| Crystal | Method | Remark | Lattice thermal conductivity at room temperature [W/(m K)] |
|---|---|---|---|
| amorphous Co45Fe29Ta5B21 | DFT-r2SCAN | a learned potential made the glass; this method failed its lab check | 0.79 |